Calculated properties

Within r2SCAN+U, MnCr3O6 (P2_1, No. 4) (remark: the magnetic order is undecided) is found to have a magnetic moment of 1.0 μB/formula unit.

Within r2SCAN, CrGa2S4 (P-3m1) (remark: another spin order may be lower) is found to have a total spin moment of 3.89 μB/formula unit.

Within r2SCAN, TiCo2Si (Fm-3m) is found to have a net magnetic moment of 2.0 μB per formula unit.

Ge2Te3 (P-31m, No. 162) was studied in HSEsol, where its magnetic moment per formula unit equals 0.00 μB.

Within r2SCAN+rVV10, Tl2BO4F (P-3m1, No. 164) is found to have a total magnetic moment of 0.00 μB/formula unit.

Within r2SCAN, Rh2PdPt3 (P4/mmm) is found to have a net magnetic moment of 0.00 μB/formula unit.

SrBr2 (Pnma, No. 62) was studied in r2SCAN, where its net moment equals 0.00 μB/formula unit.

Pd5Co3Ni2 (Cmmm, No. 65) was studied in revPBE (remark: another spin order may be lower), where its magnetic moment equals 9.06 μB/formula unit.

Within r2SCAN, anticotunnite Mg2Ge is found to have a total magnetization of 0.00 μB per formula unit.

Within r2SCAN, SbHCO (Pmn21) is found to have a net magnetic moment of 0.00 μB/formula unit.

Within PBE, NbBO4 (I41/amd) is found to have a net moment per formula unit of 0.00 μB.

Within PBEsol, MnZn (Pm-3m) (remark: other calculations of this phase find no net moment) is found to have a net moment per formula unit of 2.80 μB.